Simulation summary

TlCuThSe₃ [Cmcm] was studied in r²SCAN, where its cell volume (24 atoms) equals 667.4 Å³ and its volume per atom equals 27.81 Å³.